First-principles data

In2AlF5 (Cmcm); r²SCAN+rVV10; average In Bader charge 0.92 e; average Al Bader charge 2.63 e; average F Bader charge -0.89 e
tetragonal Sc2MnZnC (No. 123); r²SCAN; average Sc Bader charge 1.58 e; average Mn Bader charge 0.32 e; average Zn Bader charge -1.40 e; average C Bader charge -2.07 e
monoclinic Sr2PdZnN (No. 11); r²SCAN; average Sr Bader charge 1.40 e; average Pd Bader charge -1.23 e; average Zn Bader charge 0.20 e; average N Bader charge -1.77 e
trigonal BaAg2S2 (No. 164); r²SCAN; average Ag Bader charge 0.36 e; average Ba Bader charge 1.43 e; average S Bader charge -1.07 e
Li4Y3NpSe8 (R-3m); r²SCAN; average Li Bader charge 0.91 e; average Y Bader charge 1.96 e; average Np Bader charge 1.78 e; average Se Bader charge -1.41 e
orthorhombic CaPtCd (No. 62); r²SCAN; average Ca Bader charge 1.40 e; average Pt Bader charge -1.50 e; average Cd Bader charge 0.09 e
BaCd2(AsO4)2 (R-3); r²SCAN; average Ba Bader charge 1.69 e; average Cd Bader charge 1.38 e; average As Bader charge 2.77 e; average O Bader charge -1.25 e
monoclinic AgV3O8 (No. 12); r²SCAN; average Ag Bader charge 0.87 e; average V Bader charge 2.32 e; average O Bader charge -0.98 e